Simulation summary

monoclinic ordered In0.25Al0.5Ga0.25P0.75As0.25 [Pm, monoclinic]
functional: HSE12
remark: doubtful: it includes the strain energy of another functional's geometry
InGa3P3As–InAl3P3As mixing energy (Pm endmembers as reference): -2.075 meV/atom